{"compound": "scandium orthoaluminate", "space_group": "R-3, No. 148", "method": "PBEsol", "conduction-band effective mass [m0]": 2.51}